| compound | space group | system | functional | remark | result | expt. |
|---|---|---|---|---|---|---|
| PdBi$_2$/monolayer MoSe$_2$ junction | - | - | r2SCAN+rVV10 with HSE06 band edges | this method failed a lab check: a barrier's change between two contacts, against spectra | electron Schottky barrier 0.411 eV; hole Schottky barrier 1.39 eV | - |
| Br$_6$InSmSn | P312, trigonal | - | r2SCAN+rVV10 | 4f levels left out | formation energy relative to the convex hull 56 meV per atom; D$_{calc}$ 4.34 g/cm^3; ΔH$_f$ (incl. SOC) -1.345 eV per atom | - |
| Ba$_2$Cu$_6$O$_{13}$Sr$_2$Y$_2$ | Fmm2, orthorhombic | - | r2SCAN meta-GGA | - | O rms displacement from equilibrium along a, ⟨u_a²⟩^(1/2), at 298 K 0.100 angstrom; u$_{rms}$(O) along b at 298 K 0.093 angstrom; square root of the c-axis mean-square displacement (MSD) of O at 298 K 0.104 angstrom | - |
| CsCN5 | P21/c | - | r2SCAN shifted to the HSE06 gap | - | principal index of refraction at λ = 589 nm with vibration direction 18° from c 1.72; index of refraction along b at a wavelength of 589 nm 1.92; n(589 nm) at 22° from the a axis 1.93 | - |
| C28H40O2 | P-1 | - | r2SCAN+rVV10 | - | second-order elastic constant C$_{11}$ 18.1 GPa; second-order elastic constant C$_{12}$ 12.3 GPa; second-order elastic constant C$_{13}$ 4.5 GPa; second-order elastic constant C$_{22}$ 21.0 GPa; second-order elastic constant C$_{23}$ 2.0 GPa; second-order elastic constant C$_{33}$ 22.6 GPa | - |
| Ca2TaN3 | Cmce | - | r2SCAN meta-GGA | - | mean net atomic charge of Ca from Bader analysis 1.50 e; mean net atomic charge of Ta from Bader analysis 2.33 e; mean net atomic charge of N from Bader analysis -1.78 e | - |
| HgO$_8$Rb$_2$Zr$_3$ | R3m, rhombohedral | - | r2SCAN meta-GGA | - | mean net atomic charge of Rb from Bader analysis 0.87 e; mean net atomic charge of Hg from Bader analysis 0.96 e; mean net atomic charge of Zr from Bader analysis 2.63 e; mean net atomic charge of O from Bader analysis -1.32 e | - |
| BaBi$_{12}$Rh$_4$ | Im$\bar{3}$, cubic | - | r2SCAN+rVV10 | - | volume-specific absorption cross-section σ$_{abs}$/V of a small sphere in H₂O (400–700 nm) 12 μm²/μm³; volume-specific absorption cross-section σ$_{abs}$/V of a small sphere in H₂O (700–1350 nm) 3.2 μm²/μm³ | - |
| Ba$_2$Cu$_2$F$_7$ | P$\bar{1}$, triclinic | - | r2SCAN meta-GGA | - | formation energy relative to the convex hull 135 meV per atom; atomisation energy per atom 4.57 eV per atom; D$_{calc}$ 4.74 g/cm^3 | - |
| La$_4$O$_4$SSe$_2$ | Amm2, orthorhombic | neutral lanthanum-site vacancy, 2b site (0.5, 0, 0.02), under La-rich conditions | r2SCAN meta-GGA | - | formation energy before geometry optimization 13.04 eV | - |
| cubic CdS | F$\bar{4}$3m, cubic | temperature: 300 | r2SCAN+rVV10 | - | highest principal lattice thermal conductivity (LTC) at room temperature from an r2SCAN phonon BTE calculation 12.75 W/mK; isotopically pure average lattice thermal conductivity at room temperature (r2SCAN, BTE) 13.42 W/mK; r2SCAN+rVV10 four-phonon scattering fraction for heat-carrying modes at room temperature 35 %; κ-weighted median phonon MFP (r2SCAN, BTE, 300 K) 136.1 nm; aa component of the lattice thermal conductivity tensor at room temperature (BTE with r2SCAN force constants) 12.75 W/mK; κ$_L$ along b at room temperature (r2SCAN, phonon BTE) 12.75 W/mK | CdS (greenockite, P63mc): thermal conductivity = 14 W/(m K) (in the basal plane) |
| AlGa$_3$N$_3$P | Pm, monoclinic | -0.8% strain applied along the [100] axis | DFT (PBEsol) | - | cell volume per atom 13.0 Å^3/atom | - |